Calculated properties

ZrNb2Mo (space group P4/mmm)
functional: GGA-PBEsol
conventional cell volume (Z = 1): 71.75 Å³
volume per atom: 17.94 Å³

LiFeMoO4Cl (space group P21/m)
functional: r2SCAN+U
conventional cell volume: 246.9 Å³
number of atoms in the cell: 16
volume per atom: 15.43 Å³

orthorhombic SiS2
functional: OFR2
conventional cell volume (Z = 4): 302.5 Å³
volume per atom: 25.21 Å³

Gd3Mg5Ag (space group P-62m)
functional: GGA-PBE
conventional cell volume (Z = 1): 236.6 Å³

Ga2O3 (space group R-3)
functional: PET-OMat-S (machine-learned potential)
conventional cell volume (hexagonal axes): 318.4 Å³
number of formula units Z: 6

SrPtAs (space group I41md)
functional: r²SCAN
conventional cell volume (Z = 4): 278.3 Å³

Ag2PdRuF8 (space group P-1)
functional: r²SCAN
conventional cell volume (12 atoms): 174.4 Å³

WC (space group P63mc)
functional: GGA-PBEsol
conventional cell volume: 49.56 Å³
number of formula units Z: 2

B5P3N2 (space group R3m)
functional: LDA
conventional cell volume (hexagonal axes, Z = 3): 273.4 Å³

LaScO3 (space group P2/c)
functional: GGA-PBEsol
conventional cell volume: 266.1 Å³
number of atoms in the cell: 20

Lu16Zr15O52(BO3)F (space group Pm)
functional: r²SCAN
conventional cell volume: 1375 Å³
number of formula units Z: 1
volume per atom: 15.63 Å³

rock-salt ZrN
functional: GGA-PBE
conventional cell volume: 97.07 Å³
number of formula units Z: 4
volume per atom: 12.13 Å³

KNa2CrO4 (space group I-42m)
functional: r2SCAN+U
conventional cell volume (Z = 2): 236.3 Å³
volume per atom: 14.77 Å³

BiSbS3 (space group P21/m)
functional: SevenNet-0+D3(BJ) (machine-learned potential)
conventional cell volume: 243.0 Å³
number of atoms in the cell: 10
volume per atom: 24.30 Å³

InGa2Al3As4P2 (space group P1)
functional: GFN1-xTB (tight binding)
conventional cell volume: 545.1 Å³
number of atoms in the cell: 24

BaMgAuZn2 (space group Imm2)
functional: r²SCAN
conventional cell volume: 236.6 Å³
number of formula units Z: 2

MnGe (space group P4/mmm)
functional: r²SCAN
conventional cell volume (Z = 1): 30.48 Å³
volume per atom: 15.24 Å³

HgSCl (space group P21/m)
functional: PBE+D3(BJ)
conventional cell volume (Z = 2): 150.9 Å³

ordered Mg0.5Zn0.5Te (space group P3m1)
functional: PET-OMAD-S (machine-learned potential)
conventional cell volume: 122.5 Å³
number of atoms in the cell: 4

Rb2SiF6 (space group Fm-3m)
functional: GGA-PBE
conventional cell volume (Z = 4): 640.9 Å³

Ag2ZnSiS2Te2 (space group Fmm2)
functional: r2SCAN+SOC
conventional cell volume: 806.2 Å³
number of formula units Z: 4

Mg3CdTi4N8 (space group P1)
functional: PET-OMat-S+D3(BJ) (machine-learned potential)
conventional cell volume: 202.8 Å³
number of atoms in the cell: 16

Ba3ScAlO6 (space group Cmcm)
functional: r²SCAN
conventional cell volume: 691.0 Å³
number of formula units Z: 4
volume per atom: 15.71 Å³

CuTi2SbO6 (space group P-3)
functional: r2SCAN+rVV10
conventional cell volume (20 atoms): 254.6 Å³
volume per atom: 12.73 Å³

tetragonal AgInSe2
functional: r²SCAN
conventional cell volume: 449.3 Å³
number of formula units Z: 4
volume per atom: 28.08 Å³

SrTiO (space group Pmma)
functional: r²SCAN
conventional cell volume: 1353 Å³
number of formula units Z: 26

HfZrN2 (space group I41/amd)
functional: GGA-PBE
conventional cell volume: 190.9 Å³
number of formula units Z: 4
volume per atom: 11.93 Å³

Co3GaC (space group Pm-3m)
functional: r2SCAN+rVV10
conventional cell volume (Z = 1): 50.07 Å³

AuZn (space group P213)
functional: HSE
conventional cell volume: 129.1 Å³
number of formula units Z: 4

cubic Li2S
functional: AM05
conventional cell volume (12 atoms): 185.1 Å³

ZrTa5Ir2 (space group P-4m2)
functional: PET-OMat-S (machine-learned potential)
conventional cell volume (Z = 1): 141.2 Å³
volume per atom: 17.65 Å³

InVO4 (space group I41/a)
functional: PET-OMAD-S (machine-learned potential)
conventional cell volume (24 atoms): 261.9 Å³